Computed values

AgSn$_{2}$As$_{3}$ (#9), at 600 kelvin by r²SCAN+rVV10 (remark: metallic, and in good metals electrons carry most of the heat; the lattice part leaves out scattering by electrons, so may be too high) => lattice thermal conductivity κ$_{L}$ in the a direction 1.5 W/mK, b-direction phonon thermal conductivity k$_{ph}$ 1.4 W/mK, lattice thermal conductivity along [001] 1.5 W/mK